DFT results

Sr$_7$Y$_6$F$_{31}$ in No. 146
functional: r²SCAN shifted to the HSE06 gap
n(0): 1.64
ε$_∞$: 2.68
optical constant n at 589 nm: 1.78
birefringence Δn at long wavelengths: 0.080

Ca$_2$Ga$_3$Al$_4$Ge in No. 115
functional: DFT-r2SCAN
cell volume per atom: 20.3 Å³/atom